DFT results

rhombohedral Cu8In6RhSnO16 (R-3m) was studied in r²SCAN, where its shear modulus of elasticity equals 39 GPa and its Young modulus equals 108 GPa.
Within r²SCAN, ScFeAl (Amm2) is found to have a shear modulus of elasticity of 70 GPa and a Young modulus of 170 GPa.
Within r²SCAN, Ti4NbSiSb2 (I4/mcm) is found to have a shear modulus of elasticity of 72 GPa and a Young modulus of 183 GPa.
Within r²SCAN, AgMgO2 (Cmmm) is found to have a shear modulus of elasticity of 51.4 GPa, a Young modulus of 137 GPa, a negative ratio of transverse to axial strain of 0.33, a mass density of 5.77 g/cm^3, a bulk modulus of 133 GPa and a universal anisotropy index A^U of 3.4.
tetragonal BaMgAu (P4/nmm) was studied in r²SCAN, where its shear modulus of elasticity equals 8.9 GPa, its Young modulus equals 23.1 GPa, its negative ratio of transverse to axial strain equals 0.29, its mass density equals 6.52 g/cm^3, its bulk modulus equals 11.7 GPa and its universal anisotropy index A^U equals 5.2.
tetragonal BaMg12 (I4/mmm) was studied in GGA-PBEsol, where its shear modulus of elasticity equals 23 GPa and its Young modulus equals 57 GPa.
hexagonal Nb6CoAs2 (P-62m) was studied in r²SCAN, where its shear modulus of elasticity equals 80.3 GPa, its Young modulus equals 212 GPa, its negative ratio of transverse to axial strain equals 0.32, its mass density equals 8.55 g/cm^3, its bulk modulus equals 198 GPa and its universal anisotropy index A^U equals 0.02.